Simulation summary

1. Sr3Hg3Sb4 (P21/m): r2SCAN net moment 0.00 μB per atom
2. monoclinic GaAl2CrS6 (No. 15): r2SCAN net moment 0.30 μB per atom
3. cubic LiRh2Al (No. 225): r2SCAN net moment 0.00 μB per atom
4. tetragonal Co3Al2Si (No. 123), FM spin arrangement: LDA net moment 0.13 μB per atom
5. orthorhombic CsUWO6 (No. 74): r2SCAN+U net moment 0.00 μB per atom
6. tetragonal Cs2AuF4 (No. 123): r2SCAN net moment 0.00 μB per atom
7. orthorhombic AuGaSiO5 (No. 62): r2SCAN net moment 0.00 μB per atom
8. trigonal CsCrSO6 (No. 149): HSE06 net moment 0.11 μB per atom